{"formula": "Ga2Te5", "sg": "I4/m", "xc": "r2SCAN", "conventional cell volume (Z = 2) [Å³]": 459.8}
{"formula": "NbSiSe", "sg": "P4/nmm", "xc": "r²SCAN+rVV10", "cell volume V [Å³]": 110.8, "number of atoms in the cell": 6, "volume per atom [Å³]": 18.46}
{"formula": "Ir6Al2B", "sg": "Fm-3m", "xc": "PBEsol", "unit cell volume (Z = 4) [Å³]": 483.3}
{"formula": "ordered CdSe0.75Te0.25", "sg": "R3m", "xc": "r2SCAN", "volume of the conventional unit cell (hexagonal axes) [Å³]": 731.8, "number of atoms in the cell": 24, "volume per atom [Å³]": 30.49}